Computed values

AuCu4Sn3 (Pmm2), neutral Sn on the Au site (SnAu), cell size N_atoms = 32 | AM05 | density of states within about 0.4 eV of the Fermi level 0.346 states/eV per atom
Sr2CaAg2Al7 (C2/m), neutral Al vacancy (site 1 of 3), 36-atom cell | vdW-DF-cx | density of states within about 0.4 eV of the Fermi level 0.443 states/eV per atom
Pt3Pd2Zn4 (P-3m1), neutral Zn vacancy (next to 3 Pd, 4 Pt and 1 Zn), 36-atom cell | TM | density of states within about 0.4 eV of the Fermi level 0.354 states/eV per atom
Ca3La3Pd4 (C2), neutral La vacancy (VLa) (site 1 of 2), cell size N_atoms = 30 | HSE06 | density of states within about 0.4 eV of the Fermi level 0.511 states/eV per atom
Fe6Co2MnNi (I4mm), I4mm-type order, 71% pairs of dissimilar atoms | r²SCAN (remark: doubtful: the cell isn't fully relaxed) | density of states within about 0.4 eV of the Fermi level 0.665 states/eV per atom | spin polarisation near the Fermi level -45.66 % | largest spin moment on one atom 3.152 μB | energy relative to the P4mm order with 0% unlike pairs 28.67 meV/atom
Ba8IrO2 (P-1), neutral Ba vacancy (4-fold site), 33-atom cell | r²SCAN | density of states within about 0.4 eV of the Fermi level 0.832 states/eV per atom
Ti8PbGe3 (Imm2), at 7.5 GPa | TM | density of states within about 0.4 eV of the Fermi level 0.754 states/eV per atom
Sc3Hf2ZrIr6 (Cmmm) | HSE03 | density of states within about 0.4 eV of the Fermi level 0.382 states/eV per atom | energy of mixing from ScHfIr2 and ScZrIr2 in the P4/mmm structure 1.144 meV/atom
TiAg2Al9 (P4/mmm), neutral Al vacancy (VAl) (site 1 of 4), cell size N_atoms = 48 | HISS | density of states within about 0.4 eV of the Fermi level 0.307 states/eV per atom
Ga2Al5P4Bi3 (R3m) | PBEsol | density of states within about 0.4 eV of the Fermi level 0.144 states/eV per atom | shear modulus (Hill average) 28.31 GPa | Young's modulus (Hill average) 73.15 GPa | elastic constant C11 98.57 GPa | elastic constant C12 40.56 GPa | elastic constant C13 32.61 GPa
hexagonal MgB2 | HISS | density of states within about 0.4 eV of the Fermi level 0.152 states/eV per atom
GaAl5N3As3 (P3m1), same cell size and shape as GaAl5N3P3 | rVV10 | density of states within about 0.4 eV of the Fermi level 0.100 states/eV per atom